Calculated properties

Crystal & Method & Remark & Result \\
\hline
film of GeSe(100) on InSb(110) & r²SCAN+rVV10 with HSE06 band edges & - & valence band step from the substrate to the film -0.16 eV; conduction band step from the substrate to the film 1.08 eV \\
Fm-3m RbF(100) on Cmc21 Bi2SiO5(100) & r²SCAN+rVV10 with HSE06 band edges & - & valence band step from the substrate to the film -1.88 eV; conduction band step from the substrate to the film 2.12 eV \\
P-4m2 Si3Ge(112) [diamond structure (110)] on P-4m2 AlInP2(112) [zincblende (110)] & HSE06 & not checked against measurements & valence band step from the substrate to the film 0.68 eV; conduction band step from the substrate to the film -0.67 eV \\
film of Y$_3$TaO$_7$(100) on ScNiSb(110) & r²SCAN+rVV10 with HSE06 band edges & - & valence band step from the substrate to the film -3.85 eV; conduction band step from the substrate to the film 0.86 eV \\
film of GdAlO$_3$(100) on K$_2$SO$_4$(010) & r²SCAN+rVV10 with HSE06 band edges & 4f levels left out & valence band step from the substrate to the film 1.44 eV; conduction band step from the substrate to the film 0.69 eV \\
film of Ag$_2$O(110) on cubic LaAlO$_3$(110) & r²SCAN+rVV10 with HSE06 band edges & - & valence band step from the substrate to the film 1.44 eV; conduction band step from the substrate to the film -2.39 eV \\
film of TlAgTe(100) on AgScSe$_2$(10$\bar{1}$2) & r²SCAN+rVV10 with HSE06 band edges & - & valence band step from the substrate to the film 0.00419 eV; conduction band step from the substrate to the film -0.467 eV \\
film of CdZnTe$_2$(001) [zincblende (100)] on ZnSnSb$_2$(100), fit 3 & HSE06 & not checked against measurements & valence band step from the substrate to the film -0.55 eV; conduction band step from the substrate to the film 0.62 eV \\
film of AlAs(110) on CuInS$_2$(110) & HSE06 & - & valence band step from the substrate to the film 0.22 eV \\
film of Zn$_2$SiO$_4$(21$\bar{3}$1) on Sb$_2$Te$_3$(0001) & r²SCAN+rVV10 with HSE06 band edges & - & valence band step from the substrate to the film -2.35 eV; conduction band step from the substrate to the film 2.29 eV \\
film of ScAl$_3$N$_4$(010) [wurtzite (11-20)] on WSe$_2$(0001) & r²SCAN+rVV10 with HSE06 band edges & - & valence band step from the substrate to the film -1.01 eV; conduction band step from the substrate to the film 2.61 eV \\
film of AlAsO$_4$(0001) on SiO$_2$(101) [I$\bar{4}$2d] & r²SCAN+rVV10 with HSE06 band edges & - & valence band step from the substrate to the film -0.562 eV; conduction band step from the substrate to the film -2.16 eV \\